DFT results

Within Boltzmann equation in PET-MAD, on a structure that the potential relaxed and DFT didn't, Al2O3 (aluminium oxide) (space group Cmc21) (temperature: 300, grain: 20) is found to have an orientationally averaged lattice thermal conductivity κ_lat with grain-boundary scattering (d = 20 nm, T = 300 K, ML potential, BTE) of 9.17 W m⁻¹ K⁻¹.